Calculated properties

r2SCAN meta-GGA run on Zr₂PdS₄ [C2/m] finished: shear elastic modulus = 28 GPa, Young's modulus E = 73 GPa
r2SCAN+rVV10 run on Sc₃Sb₂Te [Immm] finished: shear elastic modulus = 44.0 GPa, Young's modulus E = 109 GPa, Poisson ratio (ν) = 0.24, density = 5.57 g/cm^3, bulk modulus (K) = 71.4 GPa, Ranganathan–Ostoja-Starzewski anisotropy index = 0.92